Simulation summary

crystal; symmetry; experimental value; functional; result
cubic AlAs; -; bulk modulus = 77 GPa (zincblende); revPBE; bulk modulus 65 GPa
Hf2ZrNb6Mo3; Cmmm; -; r2SCAN; "longitudinal speed of sound in a polycrystal 4.693 km/s; transverse speed of sound in a polycrystal 2.053 km/s; elastic Debye temperature 261.4 K"
AgPtAuO4; Imma; -; r2SCAN; "bulk over shear modulus 6.28; longitudinal sound speed 3.86 km/s; transverse sound speed 1.40 km/s; mean sound speed 1.59 km/s; Debye temperature 198 K; minimum lattice thermal conductivity 0.65 W/(m K)"
Zn₅HgO₆; C2/m; -; PBEsol; volume 10.5 Å³ per atom